{"compound": "a-(HfO2)0.802(Sc2O3)0.198", "method": "r2SCAN+rVV10", "remark": "a learned potential made the glass", "mass density ρm [g cm⁻³]": 7.841, "elastic modulus (E) [GPa]": 138.917, "avg. CN of cations": 6.310, "mean nearest-neighbour bond distance [angstrom]": 2.107, "energy of formation from the elements [eV atom⁻¹]": -3.747}
{"compound": "orthorhombic GeS2", "space_group": "Ibam, No. 72", "method": "rev-vdW-DF2", "mass per unit volume [g cm⁻³]": 2.93, "energy relative to the most stable decomposition products [meV/atom]": 41, "expt.": "GeS2 (orthorhombic, Fdd2): density = 2.94 g/cm³ (287 K)"}